First-principles data

LDA run on tetragonal MgCdSn2P4 (I-4) finished: unit cell volume = 387.0 Å³, number of atoms in the cell = 16, volume per atom = 24.19 Å³
GFN1-xTB (tight binding) run on monoclinic AlGa3O6 (Cm) finished: unit cell volume = 221.1 Å³, number of atoms in the cell = 20, volume per atom = 11.05 Å³